First-principles data

When tetravanadium heptoxide (R3m) is calculated with PBE, the mass per unit volume is 3.79 g/cm³, the energy above the convex hull of competing phases is 68 meV/atom, the energy of cohesion is 6.21 eV atom⁻¹ and the density of states at the Fermi level is 0.22 per eV per atom. Experiment gives V4O7 (triclinic, P-1) a cohesive energy of 6.0567 eV per atom (0 K).
When magnesium boron nitride (P4/mmm) is calculated with r2SCAN, the mass per unit volume is 2.80 g/cm³, the energy above the convex hull of competing phases is 65 meV/atom and the energy of cohesion is 4.66 eV atom⁻¹. Experimentally, Mg3BN3 (hexagonal, Mg3BN3(I), low-pressure phase, P63/mmc) has a density of 2.4 g/cm³ (calculated from lattice parameters).
We ran r²SCAN+rVV10 on magnesium palladium chloride (MgPdCl6) (R3) and found that its mass per unit volume is 3.09 g/cm³, its energy above the convex hull of competing phases is -37 meV/atom and its energy of cohesion is 3.00 eV atom⁻¹.
When AgNO3·H2O (C2) is calculated with r2SCAN, the mass per unit volume is 3.22 g/cm³, the energy above the convex hull of competing phases is 35 meV/atom and the energy of cohesion is 3.51 eV atom⁻¹.
We ran PBEsol on ordered Mg0.5Cd0.5Cu2SiSe4 (Pm) and found that its mass per unit volume is 5.131 g/cm³, its average nearest-neighbour interatomic distance is 2.361 angstrom, its cell parameter a is 6.503 angstrom, its unit-cell edge length b is 7.956 angstrom, its c lattice constant is 6.747 angstrom and its lattice angle β of the conventional cell is 90.00 degrees.
We ran r2SCAN on Ba7 F8 In2 Se6 (C2/m) and found that its mass per unit volume is 5.41 g/cm³, its energy above the convex hull of competing phases is -1 meV/atom and its energy of cohesion is 4.78 eV atom⁻¹.
We ran r²SCAN+rVV10 on bismuth(III) oxide (R-3c) and found that its mass per unit volume is 9.80 g/cm³ and its energy of cohesion is 4.04 eV atom⁻¹. As measured, Bi2O3 (bismite, P21/c) has a density of 9200 kg/m³ (298 K). As measured, Bi2O3 (monoclinic, P21/c) has a cohesive energy of 3.573 eV per atom (0 K).
We ran r2SCAN on KZnGe (P63/mmc) and found that its mass per unit volume is 3.55 g/cm³, its energy of cohesion is 2.14 eV atom⁻¹ and its density of states at the Fermi level is 0.45 per eV per atom.
We ran r2SCAN on F2 Li1 O2 V1 (P21/m) and found that its mass per unit volume is 3.24 g/cm³, its energy above the convex hull of competing phases is 9 meV/atom and its energy of cohesion is 5.11 eV atom⁻¹.
When B2 Ir2 Mg5 O11 (C2/m) is calculated with r2SCAN, the mass per unit volume is 5.97 g/cm³, the energy above the convex hull of competing phases is 215 meV/atom and the energy of cohesion is 5.50 eV atom⁻¹.
We ran r2SCAN on lithium strontium lead oxide (Li2SrPbO4) (I-42m) and found that its mass per unit volume is 5.87 g/cm³, its energy above the convex hull of competing phases is 26 meV/atom and its energy of cohesion is 4.32 eV atom⁻¹.
We ran r2SCAN on NaBC4O8 (I-42m) and found that its mass per unit volume is 2.12 g/cm³, its energy above the convex hull of competing phases is 86 meV/atom and its energy of cohesion is 5.83 eV atom⁻¹.